Simulation summary

NbSe2 in P63/mmc was studied in PBE+D3(BJ), where its volume of the unit cell equals 245.9 Å³ and its number of atoms in the cell equals 12.
Within DFT-PBEsol, Li2PdSb in F-43m is found to have a conventional cell volume of 249.4 Å³, a number of formula units Z of 4 and a volume per atom of 15.59 Å³.